Calculated properties

* TeO3 (P-1): DD-r2SCANH with spin-orbit coupling DD-r²SCANH E_g(min. direct) − E_g(fundamental) 0.13 eV
* BeMgSiO₄ (Cmcm): DD-r2SCANH DD-r²SCANH E_g(min. direct) − E_g(fundamental) 0.00 eV
* Zn₂MgSe₃ (Cc): DD-r2SCANH with spin-orbit coupling DD-r²SCANH E_g(min. direct) − E_g(fundamental) 0.00 eV
* Al₂BeSiN₄ (I4̄2m): DD-r2SCANH DD-r²SCANH E_g(min. direct) − E_g(fundamental) 0.00 eV